According to PBEsol+SOC, PtFeRuV [Pmmm, no. 47] (remark: doubtful) has a total spin moment of 1.80 μB per formula unit.
At the r2SCAN meta-GGA level, europium dicarbide (EuC2) [I4/mmm, no. 139] shows a total spin moment of 0.00 μB per formula unit.